Calculations on half-Heusler TaRuSb with DFT-r2SCAN yield an isochoric heat capacity (50 K) of 18.6 J/(mol K), an isochoric heat capacity (100 K) of 46.5 J/(mol K), an isochoric heat capacity (200 K) of 65.4 J/(mol K), an isochoric heat capacity (298 K) of 70.5 J/(mol K), an isochoric heat capacity (600 K) of 73.8 J/(mol K) and an isochoric heat capacity (1000 K) of 74.4 J/(mol K).
With DFT-r2SCAN, we obtain for TiCrNi14 in P4/mmm an energy above hull of 37 meV/atom, a cohesive energy of 4.66 eV/atom, a states at Fermi level of 1.17 per eV per atom, an unenhanced Sommerfeld coefficient of 44.3 mJ/(mol K²) and a density of 8.79 g/cm³.
Calculations on AgMgGaF6 in P-31c with DFT-r2SCAN yield an isochoric heat capacity (50 K) of 43.2 J/(mol K), an isochoric heat capacity (100 K) of 90.9 J/(mol K), an isochoric heat capacity (200 K) of 157.5 J/(mol K), an isochoric heat capacity (298 K) of 187.2 J/(mol K), an isochoric heat capacity (600 K) of 214.2 J/(mol K) and an isochoric heat capacity (1000 K) of 220.5 J/(mol K).
With DFT-r2SCAN, we obtain for DyCrB4 in Pbam an energy above hull of 0.0 meV/atom, a states at Fermi level of 0.04 per eV per atom, an unenhanced Sommerfeld coefficient of 0.54 mJ/(mol K²), a density of 7.28 g/cm³ and a net moment without 4f moments of 0.00 μB per formula unit.
Calculations on CaPt2Sn in P6_3/mmc with DFT-r2SCAN yield an energy above hull of 89 meV/atom, a cohesive energy of 5.00 eV/atom, a states at Fermi level of 0.53 per eV per atom, an unenhanced Sommerfeld coefficient of 4.96 mJ/(mol K²), a density of 11.21 g/cm³ and a formation energy with spin-orbit coupling of -0.779 eV/atom.
With DFT-r2SCAN, we obtain for Hf6CrSn2 in P-62m an energy above hull of 18 meV/atom, a cohesive energy of 5.59 eV/atom, a states at Fermi level of 0.65 per eV per atom, an unenhanced Sommerfeld coefficient of 13.68 mJ/(mol K²), a density of 11.85 g/cm³ and a formation energy with spin-orbit coupling of -0.242 eV/atom.
Calculations on Ag2HgGeTeS3 in Cm with r2SCAN+rVV10 yield an isochoric heat capacity (50 K) of 84.8 J/(mol K), an isochoric heat capacity (100 K) of 132.8 J/(mol K), an isochoric heat capacity (200 K) of 174.4 J/(mol K), an isochoric heat capacity (298 K) of 187.2 J/(mol K), an isochoric heat capacity (600 K) of 196.0 J/(mol K) and an isochoric heat capacity (1000 K) of 198.4 J/(mol K).
With DFT-r2SCAN, we obtain for Tb2Ir3Ge5 in Ibam (remark: 4f levels left out) an energy above hull of 0.0 meV/atom, a states at Fermi level of 0.34 per eV per atom, an unenhanced Sommerfeld coefficient of 8.0 mJ/(mol K²), a density of 11.64 g/cm³ and a formation energy with spin-orbit coupling of -0.789 eV/atom.
Calculations on Ag2GeSbSe4 in Pmn2_1 with r2SCAN+rVV10 yield an energy above hull of 80 meV/atom, a cohesive energy of 3.16 eV/atom, a states at Fermi level of 0.41 per eV per atom, an unenhanced Sommerfeld coefficient of 7.84 mJ/(mol K²), a density of 6.79 g/cm³ and a formation energy with spin-orbit coupling of -0.154 eV/atom.
Calculations on HfIr2Si2 in P4/nmm with DFT-r2SCAN yield an energy above hull of 71 meV/atom, a cohesive energy of 6.91 eV/atom, a states at Fermi level of 0.46 per eV per atom, an unenhanced Sommerfeld coefficient of 5.45 mJ/(mol K²), a density of 13.2 g/cm³ and a formation energy with spin-orbit coupling of -0.908 eV/atom.
With PBEsol+DMFT, we obtain for a film with its surfaces parallel to the (100) planes of YRu2GeSi (~8 Å thick) an electronic heat capacity coefficient γ of 7.125 mJ/(mol K²).
Calculations on Cd2SeS in I-42d with r2SCAN+rVV10 yield an isochoric heat capacity (50 K) of 39.6 J/(mol K), an isochoric heat capacity (100 K) of 67.2 J/(mol K), an isochoric heat capacity (200 K) of 88.4 J/(mol K), an isochoric heat capacity (298 K) of 94.4 J/(mol K), an isochoric heat capacity (600 K) of 98.4 J/(mol K) and an isochoric heat capacity (1000 K) of 99.2 J/(mol K).
Calculations on ScZrFeNi in F-43m with DFT-r2SCAN yield an energy above hull of 128 meV/atom, a cohesive energy of 4.96 eV/atom, a states at Fermi level of 0.47 per eV per atom, an unenhanced Sommerfeld coefficient of 4.40 mJ/(mol K²) and a density of 6.50 g/cm³.
With DFT-r2SCAN, we obtain for Mn3Au5 in C2/m an energy above hull of 53 meV/atom, a cohesive energy of 3.61 eV/atom, a states at Fermi level of 0.34 per eV per atom, an unenhanced Sommerfeld coefficient of 6.40 mJ/(mol K²), a density of 14.21 g/cm³ and a formation energy with spin-orbit coupling of -0.278 eV/atom.
With PBEsol+DMFT, we obtain for an ultrathin sheet of TiNbSe in P4/nmm (2-layer) an electronic heat capacity coefficient γ of 4.236 mJ/(mol K²).
With DFT-r2SCAN, we obtain for CaY4S6 in Cmcm an energy above hull of 32 meV/atom, a cohesive energy of 5.66 eV/atom, a states at Fermi level of 0.29 per eV per atom, an unenhanced Sommerfeld coefficient of 7.5 mJ/(mol K²) and a density of 3.89 g/cm³.
With DFT-r2SCAN, we obtain for Mg2AuGe in P4/mmm an energy above hull of 118 meV/atom, a cohesive energy of 3.00 eV/atom, a states at Fermi level of 0.31 per eV per atom, an unenhanced Sommerfeld coefficient of 2.88 mJ/(mol K²), a density of 7.23 g/cm³ and a formation energy with spin-orbit coupling of -0.324 eV/atom.
Calculations on Fe4RhIr in C2/m with DFT-r2SCAN yield an energy above hull of 7 meV/atom, a cohesive energy of 5.39 eV/atom, a states at Fermi level of 0.50 per eV per atom, an unenhanced Sommerfeld coefficient of 7.02 mJ/(mol K²), a density of 11.11 g/cm³ and a formation energy with spin-orbit coupling of -0.180 eV/atom.
With DFT-r2SCAN, we obtain for U2Ni21B6 in Fm-3m an energy above hull of 0.0 meV/atom, a cohesive energy of 5.33 eV/atom, a states at Fermi level of 0.77 per eV per atom, an unenhanced Sommerfeld coefficient of 52.8 mJ/(mol K²), a density of 10.04 g/cm³ and a formation energy with spin-orbit coupling of -0.321 eV/atom.
With DFT-r2SCAN, we obtain for Y4FeB14 in P4/mnc an energy above hull of 0.0 meV/atom, a cohesive energy of 6.32 eV/atom, a states at Fermi level of 0.19 per eV per atom, an unenhanced Sommerfeld coefficient of 8.7 mJ/(mol K²) and a density of 4.76 g/cm³.
With DFT-r2SCAN, we obtain for SrRuSn2 in P2_1/m an energy above hull of 50 meV/atom, a cohesive energy of 4.07 eV/atom, a states at Fermi level of 0.49 per eV per atom, an unenhanced Sommerfeld coefficient of 4.64 mJ/(mol K²), a density of 6.81 g/cm³ and a formation energy with spin-orbit coupling of -0.414 eV/atom.
Calculations on Zn4Ga3Al4 in Amm2 with DFT-r2SCAN yield an energy above hull of 100 meV/atom, a cohesive energy of 2.52 eV/atom, a states at Fermi level of 0.32 per eV per atom, an unenhanced Sommerfeld coefficient of 8.2 mJ/(mol K²) and a density of 5.29 g/cm³.
Calculations on CaAg12 in I4/mmm with DFT-r2SCAN yield an energy above hull of 28 meV/atom, a cohesive energy of 2.86 eV/atom, a states at Fermi level of 0.31 per eV per atom, an unenhanced Sommerfeld coefficient of 9.4 mJ/(mol K²) and a density of 8.96 g/cm³.
With DFT-PBEsol, we obtain for NaCl-type strontium monoselenide (SrSe) a mean linear thermal expansion coefficient at 300 K of 14.45 10⁻⁶/K, a mean Grüneisen parameter at 300 K of 1.456, a heat capacity at constant pressure at 300 K of 49.42 J/(mol K) and an entropy at 298.15 K of 81.22 J/(mol K).